DFT results

With r2SCAN+U, we obtain for Ca4Fe2Ti2O11 in Cc, no. 9 a crystal density of 4.00 g/cc and an E_hull (compound itself excluded from the hull) of 14 meV atom⁻¹.